According to r2SCAN, ScPd5Se in P4/mmm has a plasma frequency of 2.87 eV, a rms Fermi velocity of 3.16 ×10⁵ m/s, a resistivity times mean free path of 21.2 ×10⁻¹⁶ Ω m², a lowest plasma frequency of 2.75 eV, a highest plasma frequency of 3.10 eV and a resistivity times mean free path along best axis of 19.7 ×10⁻¹⁶ Ω m². At the HSE06 + spin-orbit coupling level, hole carriers in monoclinic PtCr2O8 in C2/m shows a Seebeck coefficient at 600 K (doping 1e+18 per cm³) of 758 μV/K, a Seebeck coefficient at 600 K (doping 1e+19 per cm³) of 559 μV/K, a Seebeck coefficient at 600 K (doping 1e+20 per cm³) of 361 μV/K and a Seebeck coefficient at 600 K (doping 1e+21 per cm³) of 163 μV/K.